## Mg2CdO3 in Cc, (33-1) surface, ending in O over Mg2CdO, from the bulk band edges
HSE06 hybrid DFT results
surface ionization energy: 6.63 eV

## AgHg2BS4 in Pmn21, B vacancy, in the growth that favours it most
r2SCAN with HSE06 band edges results
remark: further charges may be stable
formation energy in the +1 charge state with the Fermi level at the valence band maximum: 0.91 eV
formation energy in the -1 charge state with the Fermi level at the valence band maximum: 2.87 eV
formation energy in the -2 charge state with the Fermi level at the valence band maximum: 4.88 eV
formation energy in the -3 charge state with the Fermi level at the valence band maximum: 5.51 eV

## cubic strontium nitride fluoride in Fd-3m, V_F center
r2SCAN with HSE06 band edges results
ZPL position for electron capture by a center of charge +1: 1.46 eV
relaxation energy E_rel (electron capture, initial charge +1): 0.53 eV
mean phonon energy Eph for capture of an electron by the +1 charge state: 38 meV
Huang–Rhys factor S (lower bound, electron capture, q = +1): 14.0
classical activation energy for non-radiative electron capture by a centre of charge +1: 0.41 eV
vertical emission energy for radiative electron capture by the +1 state: 0.93 eV

## Tl2PrSmS4 in P2/m
r2SCAN+rVV10 results
remark: 4f levels left out
energy above the ground-state hull: 2 meV per atom
D_calc: 6.26 g/cm^3
ΔEf with SOC: -1.649 eV atom⁻¹

## monoclinic Na3WF8 in C2/c
r2SCAN+U results
average Bader volume per Na atom: 8.3 Å³
average Bader volume per W atom: 9.1 Å³
average Bader volume per F atom: 13.9 Å³

## hexagonal ScTi5 in P-62m
GGA-PBEsol results
lowest zone-centre optic mode frequency (negative when imaginary): 139.3 cm-1
phonon resistivity ρph perpendicular to c at room temperature: 56.69 μΩ·cm
300 K lattice-scattering resistivity along c: 92.50 μΩ·cm
λ: 0.474
electron mean free path (EMFP) at room temperature: 3.022 nm

## P63mc BeO(11-20) on P-6m2 WC(10-10)
r2SCAN+rVV10 results
remark: this method missed its lab check
zero-frequency relative permittivity of the film in the normal direction: 6.70

## monoclinic MgHg2Te3 in Cc, T = 300 K
r2SCAN+rVV10 results
κph ∥ a: 0.42 W/m·K
κL,b: 0.40 W/m·K
κL,c: 0.50 W/m·K